Computed values

Task: estimate the r2SCAN+rVV10 result for a-Si$_{0.733}$C$_{0.267}$:H (14 at.% H, 2.222 g/cc) (remark: a learned potential made the glass).
Answer: scalar pressure P -3.6 GPa

Q: What does r2SCAN+rVV10 give for a-Si$_{0.441}$B$_{0.103}$N$_{0.456}$:H (32 at.% H, 2.419 g/cc) (remark: a learned potential made the glass)?
A: The scalar pressure P is 4.4 GPa.

Q: What does r2SCAN+rVV10 give for a-C:H (16 at.% H, 2.665 g/cc) (remark: a learned potential made the glass; the glass is under strong stress)?
A: The scalar pressure P is 15.1 GPa.

Task: estimate the r2SCAN+rVV10 result for amorphous Si50N39H11 at 2.552 g/cm³ (remark: a learned potential made the glass).
Answer: scalar pressure P -1.4 GPa